Within r2SCAN+rVV10 with HSE06 band edges, Pd(111) on a Bi₂O₃(010) substrate is found to have an electron injection barrier of 1.70 eV.
Within r2SCAN+rVV10 with HSE06 band edges, Co(0001) on SrMoO4(001) (scheelite structure) is found to have an electron injection barrier of 0.94 eV.
a NiSi/CdTe(001) stack was studied in r2SCAN with HSE06 band edges (remark: this method failed a lab check: a barrier's change between two contacts on one III–V crystal; this method failed a lab check: a barrier's change between two nitrides or other such compounds on Si or Ge), where its electron injection barrier equals 0.51 eV and its hole injection barrier equals 0.73 eV.
Within r2SCAN+rVV10 with HSE06 band edges, VTc(100) on PtP₂(100) (remark: this method failed a lab check: a barrier's change between two metals on one substrate) is found to have an electron injection barrier of 0.98 eV and a hole injection barrier of 0.78 eV.
NiAl(110) on Si₂N₂O(110) was studied in r2SCAN+rVV10 with HSE06 band edges (remark: this method failed a lab check: a barrier's change between two metals on one substrate), where its electron injection barrier equals 4.06 eV and its hole injection barrier equals 2.59 eV.
Within r2SCAN+rVV10 with HSE06 band edges, PtCoO₂(112̄0) on Ba₂PbO₄(001) (remark: this method failed a lab check: a barrier's change between two metals on one substrate) is found to have an electron injection barrier of 0.15 eV and a hole injection barrier of 2.26 eV.
amorphous Al0.6P0.4O1.9 on GaN was studied in r2SCAN with hybrid band edges (remark: a learned potential made the glass; this method failed a lab check: barrier for electrons), where its conduction band offset (Al₀.₆P₀.₄O₁.₉ minus GaN) equals 3.83 eV.
Within r2SCAN+rVV10 with HSE06 band edges, Ti₂GaN(0001) on La₂Zr₂O₇(110) (remark: this method failed a lab check: a barrier's change between two metals on one substrate) is found to have an electron injection barrier of 1.18 eV and a hole injection barrier of 4.36 eV.
antimony replacing silicon at the interface between type-A NiSi₂(111) and Si(111) (1.95×10¹⁴ per cm²) was studied in r2SCAN (remark: a nearly equal site gives another shift; a lone dopant may differ; an idealized interface; this method failed its lab check), where its electron Schottky barrier height equals 0.27 eV and its φB,p equals 0.51 eV.
Within r2SCAN+rVV10 with HSE06 band edges, Rh(111) on a KBr(110) substrate is found to have an electron injection barrier of 2.37 eV.
Within r2SCAN with HSE06 band edges, a Nb₃Au₂/CdS(101̄0) stack (remark: this method failed its lab check) is found to have an electron injection barrier of 0.10 eV and a hole injection barrier of 2.06 eV.
Within r2SCAN+rVV10 with HSE06 band edges, Zn(0001) on InSbS₃(001) (remark: this method failed a lab check: a barrier's change between two metals on one substrate) is found to have an electron injection barrier of -0.04 eV and a hole injection barrier of 2.19 eV.
Within r2SCAN with HSE06 band edges, a Nb/BeTe(110) stack (remark: this method failed a lab check: a barrier's change between two contacts on one III–V crystal; this method failed a lab check: a barrier's change between two nitrides or other such compounds on Si or Ge) is found to have an electron injection barrier of 1.27 eV and a hole injection barrier of 1.14 eV.
P63/mmc C(0001) on Fd-3m Ge(100) was studied in r2SCAN+rVV10 with HSE06 band edges (remark: this method failed a lab check: a barrier's change between two metals on one substrate), where its electron injection barrier equals 0.78 eV and its hole injection barrier equals -0.11 eV.
a Lu₃Si₅/AlGaAs₂(110) stack was studied in r2SCAN with HSE06 band edges (remark: this method failed a lab check: a barrier's change between two contacts on one III–V crystal; this method failed a lab check: a barrier's change between two nitrides or other such compounds on Si or Ge), where its electron injection barrier equals 0.761 eV and its hole injection barrier equals 0.978 eV.
a V₃Si/Si(111) stack, with interfacial P was studied in r2SCAN with HSE06 band edges (remark: this method failed its lab check), where its electron injection barrier equals 0.58 eV and its hole injection barrier equals 0.54 eV.
Mo₂N(001) on Mg₃Sb₂(101̄1) was studied in r2SCAN+rVV10 with HSE06 band edges (remark: this method failed a lab check: a barrier's change between two metals on one substrate), where its electron injection barrier equals -0.02 eV and its hole injection barrier equals 0.53 eV.
AgMg(110) on a Sc₂O₃(110) substrate was studied in r2SCAN+rVV10 with HSE06 band edges, where its electron injection barrier equals 1.77 eV.
Within r2SCAN+rVV10 with HSE06 band edges, ZrB₂(0001) on InP(111)B (remark: this method failed a lab check: a barrier's change between two metals on one substrate) is found to have an electron injection barrier of 0.287 eV and a hole injection barrier of 1.09 eV.
Cr(110) on a NaCl(001) substrate was studied in r2SCAN+rVV10 with HSE06 band edges, where its electron injection barrier equals 1.86 eV.
Within r2SCAN+rVV10 with HSE06 band edges, Ta₂AlC(0001) on hexagonal GaN(101̄0) (remark: this method failed a lab check: a barrier's change between two metals on one substrate) is found to have an electron injection barrier of 1.04 eV and a hole injection barrier of 2.16 eV.
CoAl(110) on a diamond-type C(111) substrate was studied in r2SCAN+rVV10 with HSE06 band edges, where its electron injection barrier equals 4.02 eV.
Au(111) on BeS(100), lattice match 2 was studied in r2SCAN+rVV10 with HSE06 band edges (remark: this method failed a lab check: a barrier's change between two metals on one substrate), where its electron injection barrier equals 2.67 eV and its hole injection barrier equals 1.40 eV.
a TiSi₂/AlSb(110) stack was studied in r2SCAN with HSE06 band edges (remark: this method failed a lab check: a barrier's change between two contacts on one III–V crystal; this method failed a lab check: a barrier's change between two nitrides or other such compounds on Si or Ge), where its electron injection barrier equals 0.94 eV and its hole injection barrier equals 0.63 eV.
a Nb₆C₅/SiGe(001) stack was studied in r2SCAN with HSE06 band edges (remark: this method failed its lab check), where its electron injection barrier equals 0.52 eV and its hole injection barrier equals 0.52 eV.
Within r2SCAN+rVV10 with HSE06 band edges, WN(0001) on Ag₂SO₄(001) (remark: this method failed a lab check: a barrier's change between two metals on one substrate) is found to have an electron injection barrier of 1.29 eV and a hole injection barrier of 1.88 eV.
Within r2SCAN+rVV10 with HSE06 band edges, Ta(111) on InSe(0001) [P6̄m2] (remark: this method failed a lab check: a barrier's change between two metals on one substrate) is found to have an electron injection barrier of 0.663 eV and a hole injection barrier of 0.439 eV.
tetragonal MoO₂(001) on SrF₂(111) was studied in r2SCAN+rVV10 with HSE06 band edges (remark: this method failed a lab check: a barrier's change between two metals on one substrate), where its electron injection barrier equals 2.85 eV and its hole injection barrier equals 6.22 eV.
Within r2SCAN with HSE06 band edges, a PtGe₂/AlGaN₂(0001̄) stack (remark: this method failed its lab check) is found to have an electron injection barrier of 2.60 eV and a hole injection barrier of 1.58 eV.
the 4H-SiC/a-Al₀.₅Ca₀.₅O₀.₇₆N₀.₃₃ interface was studied in r2SCAN with hybrid band edges (remark: a learned potential made the glass; this method failed a lab check: barrier for electrons), where its conduction band offset (Al₀.₅Ca₀.₅O₀.₇₆N₀.₃₃ minus 4H-SiC) equals 0.029 eV.
Rh(001) on a Ca-ended CaZrO₃(010) substrate was studied in r2SCAN+rVV10 with HSE06 band edges, where its electron injection barrier equals 2.51 eV.
PdAs₂(100) on GaP(100) was studied in r2SCAN+rVV10 with HSE06 band edges (remark: this method failed a lab check: a barrier's change between two metals on one substrate), where its electron injection barrier equals 1.44 eV and its hole injection barrier equals 0.77 eV.